Calculated properties

Q: What does GGA-PBE give for B2 YZn [Pm-3m]?
A: The cell volume V (Z = 1) is 45.87 Å³.

Task: estimate the HSE result for CdZn4S3Te2 [Imm2].
Answer: unit cell volume 488.2 Å³ and number of formula units Z 2

Q: What does GGA-PBEsol give for Sb2Ga3BP6 [Pmm2]?
A: The cell volume is 245.7 Å³ and the number of formula units Z is 1.

Q: What does r²SCAN give for SiAsH [P3m1]?
A: The unit cell volume (Z = 1) is 61.74 Å³ and the volume per atom is 20.58 Å³.

Task: estimate the r2SCAN+rVV10 result for CsNiRu2As3 [Immm].
Answer: unit-cell volume (Z = 4) 682.4 Å³

Task: estimate the GGA-PBEsol result for TiTaNiGa5 [P4/mmm].
Answer: volume of the unit cell (8 atoms) 118.4 Å³

Task: estimate the r²SCAN result for Hf5ZrC4 [C2/m].
Answer: unit cell volume 300.2 Å³ and number of formula units Z 2

Q: What does PET-OMAD-S (machine-learned potential) give for CdZn2S2Se [Imm2]?
A: The volume of the conventional unit cell is 263.4 Å³, the number of atoms in the cell is 12 and the volume per atom is 21.95 Å³.

Task: estimate the rev-vdW-DF2 result for beta-indium(II) selenide.
Answer: volume of the unit cell 240.6 Å³ and number of atoms in the cell 8

Task: estimate the DFT-LDA result for WMoGeSi3 [P4mm].
Answer: volume of the conventional unit cell 162.9 Å³, number of formula units Z 2 and volume per atom 13.57 Å³

Task: estimate the PET-OMat-S (machine-learned potential) result for BaAu2SnSeS3 [P1].
Answer: unit-cell volume (8 atoms) 227.7 Å³

Q: What does SevenNet-0 (machine-learned potential) give for Sr2ZrVS6 [P-3m1]?
A: The unit cell volume is 236.3 Å³ and the number of atoms in the cell is 10.

Task: estimate the r²SCAN result for AlNi [C2/m].
Answer: cell volume (Z = 10) 252.3 Å³

Q: What does SCAN give for BaSrHfNbO6 [F-43m]?
A: The unit cell volume (Z = 4) is 548.7 Å³ and the volume per atom is 13.72 Å³.

Q: What does PBEsol0 give for NaRhTe2 [R-3m]?
A: The unit cell volume (hexagonal axes) is 294.9 Å³ and the number of atoms in the cell is 12.

Q: What does r2SCAN+D3(BJ) give for Sb4As2Te3S [Cm]?
A: The cell volume V is 585.2 Å³ and the number of formula units Z is 2.

Task: estimate the GGA-PBEsol result for lanthanum orthotantalate [P2/c].
Answer: unit-cell volume 162.7 Å³ and number of atoms in the cell 12

Task: estimate the rVV10 result for Sn4Ge4Se7Te [Pm].
Answer: unit cell volume 442.6 Å³ and number of formula units Z 1

Q: What does r²SCAN give for BaAgAuGe2 [I-4m2]?
A: The cell volume V is 228.3 Å³ and the number of atoms in the cell is 10.

Q: What does GGA-PBEsol give for Ti3MoRh2 [P-3m1]?
A: The unit cell volume (12 atoms) is 175.3 Å³ and the volume per atom is 14.61 Å³.

Q: What does SevenNet-0+D3(BJ) (machine-learned potential) give for monocalcium silicate [P212121]?
A: The unit-cell volume (20 atoms) is 270.0 Å³ and the volume per atom is 13.50 Å³.

Q: What does HSE give for ScHfTaO6 [P42nm]?
A: The unit cell volume (Z = 2) is 217.1 Å³.

Q: What does r2SCAN+rVV10 give for BiOS [I4/mmm]?
A: The unit-cell volume (12 atoms) is 223.4 Å³.

Q: What does MS-PBEl give for Cs3TaSe4 [I-42m]?
A: The unit cell volume is 862.9 Å³ and the number of formula units Z is 2.